Compound & Space group & Functional & Absolute local spin moment on Cr including SOC [Bohr magnetons] \\
\hline
HfCrZn$_{11}$ & C2/m & r2SCAN & 3.21 \\